First-principles data

Q: What does PET-OMat-S (machine-learned potential) give for ReFePd (P3m1) (in the ReFeNi lattice)?
A: The lowest optical phonon at the zone centre (negative if imaginary) is 97.08 cm⁻¹.

Q: What does r2SCAN give for NbRuGe (P-6m2)?
A: The lowest optical phonon at the zone centre (negative if imaginary) is 118.0 cm⁻¹.

Task: estimate the PBEsol result for InAl2As3 (Imm2).
Answer: lowest optical phonon at the zone centre (negative if imaginary) 64.90 cm⁻¹, mean lattice thermal conductivity at 300 K 19.61 W/(m K) and mean lattice thermal conductivity at 300 K with a single isotope of each element 19.64 W/(m K)

Task: estimate the r2SCAN result for KZrF5 (Immm) ((001) plane strained biaxially by -1.5%, remaining dimensions unchanged).
Answer: lowest optical phonon at the zone centre (negative if imaginary) 13.87 cm⁻¹, mean electronic relative permittivity 1.891 and long-wavelength refractive index (mean over directions) 1.375

Q: What does PET-OMat-S+D3(BJ) (machine-learned potential) give for CdI2-type SiS2 (-0.5% strain applied along the [11-20] axis)?
A: The lowest optical phonon at the zone centre (negative if imaginary) is 229.7 cm⁻¹.

Task: estimate the PBEsol result for K2HgSnSSe3 (Cm).
Answer: lowest optical phonon at the zone centre (negative if imaginary) 40.09 cm⁻¹

Task: estimate the PBEsol result for AcKSe2 (R-3m) ((0001) plane strained biaxially by -3%, remaining dimensions unchanged).
Answer: lowest optical phonon at the zone centre (negative if imaginary) 95.35 cm⁻¹, mean electronic relative permittivity 5.282, long-wavelength refractive index (mean over directions) 2.298 and birefringence (extraordinary less ordinary index) -0.279

Q: What does PET-OMat-S (machine-learned potential) give for MgZr3 (Pmm2)?
A: The lowest optical phonon at the zone centre (negative if imaginary) is 65.73 cm⁻¹.